Simulation summary

BiGeTe3 [P-31m] by HSE06 + SOC => electron effective mass along the lightest direction 0.054 mₑ, me* (heaviest direction) 0.19 mₑ, DOS effective mass md* of the conduction band 0.060 mₑ, Nc at 300 K 3.7e+17 cm^-3, hole effective mass 0.19 mₑ, smallest principal hole effective mass 0.18 mₑ
Cu2HgGeTe2Se2 [#5] by HSE06 + SOC => electron effective mass along the lightest direction 0.068 mₑ, me* (heaviest direction) 0.074 mₑ, DOS effective mass md* of the conduction band 0.060 mₑ, Nc at 300 K 3.7e+17 cm^-3, hole effective mass 0.36 mₑ, smallest principal hole effective mass 0.20 mₑ
TiRu7O16 [#71] by HSE06 => electron effective mass along the lightest direction 0.38 mₑ, me* (heaviest direction) 15 mₑ, DOS effective mass md* of the conduction band 1.3 mₑ, Nc at 300 K 3.9e+19 cm^-3, hole effective mass 1.4 mₑ, smallest principal hole effective mass 0.96 mₑ